Simulation summary

PBE+D3(BJ) gives NaIF2 (space group R-3m) a unit cell volume (hexagonal axes) of 264.9 Å³ and a number of formula units Z of 3.
SevenNet-l3i5 (machine-learned potential) predicts that Mg2InVO6 (space group R3) has a unit cell volume (hexagonal axes) of 332.5 Å³ and a number of atoms in the cell of 30.
rev-vdW-DF2 gives Ti2ZrS3Se3 (space group P3m1) a unit cell volume (9 atoms) of 190.5 Å³.
r2SCAN meta-GGA predicts that Y2RuRh3Si4 (space group P-4m2) has a unit cell volume of 163.4 Å³ and a number of formula units Z of 1.
r2SCAN meta-GGA gives Mg3WCu12 (space group P4/mmm) a unit cell volume (16 atoms) of 207.4 Å³.
PET-OMAD-S (machine-learned potential) gives Ni3O2 (space group R-3m) a unit cell volume (hexagonal axes) of 162.8 Å³ and a number of atoms in the cell of 15.
r2SCAN+rVV10 predicts that KGdBr4 (space group P2/m) has a unit cell volume (6 atoms) of 215.2 Å³.
DFT (PBE) gives BAlAsSb (space group R3m) a unit cell volume (hexagonal axes, Z = 3) of 253.2 Å³ and a volume per atom of 21.10 Å³.